Calculated properties

r2SCAN predicts that SrCa2LaRu (P4/mmm) has an energy above the convex hull of 80 meV atom⁻¹, an energy of cohesion of 3.29 eV per atom, a density of states at the Fermi energy of 0.80 per eV per atom, a Sommerfeld parameter γ from the bare DOS at E_F of 9.40 mJ/(mol K²) and a ρ of 3.71 g cm⁻³.
r2SCAN gives Co₆Al₅Ge (Cmmm) an energy above the convex hull of 9 meV atom⁻¹, an energy of cohesion of 4.64 eV per atom, a density of states at the Fermi energy of 0.23 per eV per atom, a Sommerfeld parameter γ from the bare DOS at E_F of 6.4 mJ/(mol K²) and a ρ of 6.79 g cm⁻³.
r2SCAN predicts that Zr₅MnSb₂ (I4/mcm) has an energy above the convex hull of 4 meV atom⁻¹, an energy of cohesion of 5.19 eV per atom, a density of states at the Fermi energy of 0.62 per eV per atom, a Sommerfeld parameter γ from the bare DOS at E_F of 11.76 mJ/(mol K²), a ρ of 7.27 g cm⁻³ and an energy of formation including the spin-orbit interaction of -0.597 eV per atom.
r2SCAN gives Mg2Ag4ZnGa2 (C2/m) an energy above the convex hull of 43 meV atom⁻¹, an energy of cohesion of 2.53 eV per atom, a density of states at the Fermi energy of 0.27 per eV per atom, a Sommerfeld parameter γ from the bare DOS at E_F of 5.67 mJ/(mol K²) and a ρ of 7.34 g cm⁻³.
r2SCAN predicts that β-CuSe has an energy above the convex hull of 19 meV atom⁻¹, an energy of cohesion of 3.40 eV per atom, a density of states at the Fermi energy of 0.30 per eV per atom, a Sommerfeld parameter γ from the bare DOS at E_F of 1.44 mJ/(mol K²) and a ρ of 6.02 g cm⁻³. In experiments on CuSe (P63/mmc), the cohesive energy is 603 kJ/mol (heats of formation). In experiments on CuSe (klockmannite, P63/mmc), the density is 6.122 g/cm³ (298 K, X-ray density).
r2SCAN gives Cu₄AlS₄ (I4̄2m) an energy above the convex hull of 111 meV atom⁻¹, an energy of cohesion of 3.91 eV per atom, a density of states at the Fermi energy of 0.39 per eV per atom, a Sommerfeld parameter γ from the bare DOS at E_F of 8.37 mJ/(mol K²) and a ρ of 4.45 g cm⁻³.
r2SCAN predicts that RhPdPt₁₄ (Amm2) has an energy above the convex hull of 41 meV atom⁻¹, an energy of cohesion of 5.54 eV per atom, a density of states at the Fermi energy of 1.51 per eV per atom, a Sommerfeld parameter γ from the bare DOS at E_F of 57.1 mJ/(mol K²), a ρ of 20 g cm⁻³ and an energy of formation including the spin-orbit interaction of 0.023 eV per atom.
r2SCAN gives DyMgSn (I4/mmm) (remark: 4f levels left out) an energy above the convex hull of 0.0 meV atom⁻¹, a density of states at the Fermi energy of 0.33 per eV per atom, a Sommerfeld parameter γ from the bare DOS at E_F of 2.34 mJ/(mol K²), a ρ of 6.67 g cm⁻³ and an energy of formation including the spin-orbit interaction of -0.669 eV per atom.
r2SCAN predicts that MnPt₄Zn₃ (I4/mmm) has an energy above the convex hull of 3 meV atom⁻¹, an energy of cohesion of 4.46 eV per atom, a density of states at the Fermi energy of 0.21 per eV per atom, a Sommerfeld parameter γ from the bare DOS at E_F of 3.92 mJ/(mol K²), a ρ of 14.94 g cm⁻³ and an energy of formation including the spin-orbit interaction of -0.633 eV per atom.
r2SCAN predicts that Sc₂Pd₃Ag₃ (P6₃/mmc) has an energy above the convex hull of 57 meV atom⁻¹, an energy of cohesion of 4.15 eV per atom, a density of states at the Fermi energy of 0.47 per eV per atom, a Sommerfeld parameter γ from the bare DOS at E_F of 8.88 mJ/(mol K²) and a ρ of 9.10 g cm⁻³.
r2SCAN predicts that Ca₄GeSb (P4/mmm) has an energy above the convex hull of 28 meV atom⁻¹, an energy of cohesion of 3.33 eV per atom, a density of states at the Fermi energy of 0.45 per eV per atom, a Sommerfeld parameter γ from the bare DOS at E_F of 6.30 mJ/(mol K²), a ρ of 3.06 g cm⁻³ and an energy of formation including the spin-orbit interaction of -0.865 eV per atom.
r2SCAN gives ThAsS (P4/nmm) an energy above the convex hull of 29 meV atom⁻¹, an energy of cohesion of 5.68 eV per atom, a density of states at the Fermi energy of 0.34 per eV per atom, a Sommerfeld parameter γ from the bare DOS at E_F of 2.40 mJ/(mol K²), a ρ of 8.31 g cm⁻³ and an energy of formation including the spin-orbit interaction of -1.754 eV per atom.